DFT results

When rhombohedral gold oxychloride [No. 148] is calculated with PBE, the volume of the conventional unit cell (hexagonal axes, Z = 18) is 1098 Å³.

When triclinic GaAg2BTeSe3 [No. 1] is calculated with PBEsol, the unit-cell volume (Z = 1) is 179.1 Å³.

When Y2InCu [P4/mmm] is calculated with rVV10, the unit cell volume is 97.89 Å³ and the number of formula units Z is 1.

When AgAlSTe [I212121] is calculated with PET-OMat-S (machine-learned potential), the unit cell volume is 420.3 Å³ and the number of atoms in the cell is 16.

We ran PBE on Pb2ZrTiO6 [P4/mmm] and found that its unit cell volume (10 atoms) is 136.4 Å³ and its volume per atom is 13.64 Å³.

When tetragonal AgPd2Mn [No. 139] is calculated with r²SCAN, the cell volume V (8 atoms) is 124.1 Å³.

When CsMg3ZnNAs2 [Pmm2] is calculated with PET-OMat-S (machine-learned potential), the unit cell volume (8 atoms) is 183.5 Å³ and the volume per atom is 22.94 Å³.

When orthorhombic VMoTa2S8 [No. 25] is calculated with r2SCAN+D3(BJ), the conventional cell volume (12 atoms) is 224.6 Å³.

When orthorhombic Sc4TeSe2 [No. 63] is calculated with r2SCAN+rVV10, the unit-cell volume (Z = 4) is 615.4 Å³.

We ran MS-PBEl on SbAlPAs [R3m] and found that its volume of the conventional unit cell (hexagonal axes, 24 atoms) is 656.5 Å³ and its volume per atom is 27.36 Å³.

We ran r²SCAN on tetragonal GaAlTe2 [No. 129] and found that its unit cell volume is 200.9 Å³ and its number of formula units Z is 2.

We ran PBE on tetragonal ScLuP2 [No. 123] and found that its volume of the unit cell is 79.62 Å³, its number of atoms in the cell is 4 and its volume per atom is 19.90 Å³.